{"compound": "Heusler Cu2InLu", "space_group": "Fm-3m, No. 225", "method": "PET-OMAD-S (machine-learned potential)", "unit cell volume (Z = 4) [Å³]": 271.2}
{"compound": "CaRhGe", "space_group": "Pnma", "method": "DFT (PBEsol)", "unit cell volume (Z = 4) [Å³]": 221.5}
{"compound": "AlInZr4", "space_group": "P-6m2, No. 187", "method": "DFT (PBE)", "cell volume V (6 atoms) [Å³]": 130.5, "volume per atom [Å³]": 21.76}
{"compound": "AsPPt", "space_group": "P213, No. 198", "method": "r2SCAN meta-GGA", "conventional cell volume [Å³]": 201.8, "number of atoms in the cell": 12}
{"compound": "Pb3S5Sn2", "space_group": "C2/m, No. 12", "method": "DFT (PBEsol)", "conventional cell volume [Å³]": 496.1, "number of atoms in the cell": 20, "volume per atom [Å³]": 24.80}
{"compound": "CaAu2", "space_group": "Imma", "method": "r2SCAN meta-GGA", "unit cell volume (Z = 4) [Å³]": 268.3}
{"compound": "In3U", "space_group": "I4/mmm, No. 139", "method": "r2SCAN meta-GGA", "unit-cell volume [Å³]": 206.2, "number of formula units Z": 2}
{"compound": "CaCu2Al9", "space_group": "I41/amd", "method": "r2SCAN meta-GGA", "unit-cell volume [Å³]": 802.1, "number of formula units Z": 4, "volume per atom [Å³]": 16.71}
{"compound": "V2Fe3Ni9P7", "space_group": "P-6", "method": "r2SCAN meta-GGA", "unit-cell volume (Z = 1) [Å³]": 237.7}
{"compound": "Mo3W4", "space_group": "C2/m, No. 12", "method": "PET-OMAD-S (machine-learned potential)", "volume of the conventional unit cell [Å³]": 217.8, "number of atoms in the cell": 14}
{"compound": "Hf2MoPd", "space_group": "P4/mmm, No. 123", "method": "DFT-LDA", "unit cell volume (Z = 1) [Å³]": 68.57}
{"compound": "AuCuPdSn", "space_group": "Pmm2, No. 25", "method": "DFT (PBEsol)", "cell volume V [Å³]": 128.5, "number of atoms in the cell": 8, "volume per atom [Å³]": 16.07}
{"compound": "Bi4SSeTe4", "space_group": "C2/m, No. 12", "method": "DFT-LDA", "unit cell volume [Å³]": 619.1, "number of formula units Z": 2, "volume per atom [Å³]": 30.95}
{"compound": "Cd4SeTe3", "space_group": "R3m, No. 160", "method": "AM05", "unit cell volume (hexagonal axes) [Å³]": 785.2, "number of formula units Z": 3}
{"compound": "L12 YPd3", "space_group": "Pm-3m", "method": "r2SCAN meta-GGA", "unit cell volume (4 atoms) [Å³]": 68.68, "volume per atom [Å³]": 17.17}
{"compound": "KLaSi4", "space_group": "Pmmm, No. 47", "method": "DFT (PBEsol)", "unit cell volume (Z = 1) [Å³]": 146.8}
{"compound": "AlK3O6Sb2", "space_group": "P-3m1, No. 164", "method": "r2SCAN meta-GGA", "conventional cell volume [Å³]": 193.7, "number of formula units Z": 1}
{"compound": "Be2Ru", "space_group": "P63/mmc", "method": "DFT (PBEsol)", "unit cell volume [Å³]": 112.3, "number of atoms in the cell": 12}
{"compound": "Ge2LuZn", "space_group": "P4/mmm, No. 123", "method": "r2SCAN meta-GGA", "unit-cell volume [Å³]": 72.72, "number of formula units Z": 1}
{"compound": "Ba4Sr4PbFe4Hf2O16Br6", "space_group": "P-4m2", "method": "r²SCAN+U", "unit cell volume [Å³]": 689.7, "number of atoms in the cell": 37}
{"compound": "neptunium monoxide (NpO)", "space_group": "Fm-3m, No. 225", "method": "r2SCAN meta-GGA", "unit-cell volume [Å³]": 117.8, "number of formula units Z": 4}
{"compound": "rubidium (Rb)", "space_group": "Fddd, No. 70", "method": "BEEF-vdW", "unit cell volume [Å³]": 1575, "number of atoms in the cell": 16}
{"compound": "Pb2P2Se6", "space_group": "P-31c", "method": "r²SCAN+rVV10", "volume of the unit cell [Å³]": 571.8, "number of formula units Z": 2}
{"compound": "ReVB2", "space_group": "Amm2", "method": "HSE06 hybrid DFT", "unit-cell volume [Å³]": 74.27, "number of atoms in the cell": 8}
{"compound": "Nb8Pt", "space_group": "Fmmm", "method": "SCAN+rVV10", "unit-cell volume (36 atoms) [Å³]": 620.9}
{"compound": "cubic cadmium telluride", "method": "DFT (PBEsol)", "conventional cell volume [Å³]": 273.3, "number of atoms in the cell": 8}
{"compound": "Fe4K13O17", "space_group": "P1, No. 1", "method": "r²SCAN+U", "unit cell volume [Å³]": 619.8, "number of formula units Z": 1}
{"compound": "Ni2PSb", "space_group": "Pnma, No. 62", "method": "r²SCAN+rVV10", "volume of the unit cell (16 atoms) [Å³]": 234.1, "volume per atom [Å³]": 14.63}
{"compound": "CsO6Sn2Y", "space_group": "I-42m, No. 121", "method": "SevenNet-l3i5 (machine-learned potential)", "volume of the conventional unit cell [Å³]": 281.1, "number of formula units Z": 2, "volume per atom [Å³]": 14.06}
{"compound": "CdSe3TeZn3", "space_group": "Ima2, No. 46", "method": "r2SCAN meta-GGA", "unit cell volume (32 atoms) [Å³]": 820.3}
{"compound": "BaBeCaSb2", "space_group": "Cmc21, No. 36", "method": "r2SCAN meta-GGA", "unit cell volume (20 atoms) [Å³]": 602.8}
{"compound": "Al4Ta2Zr", "space_group": "I4/mmm, No. 139", "method": "EAM (force field)", "cell volume [Å³]": 256.6, "number of atoms in the cell": 14}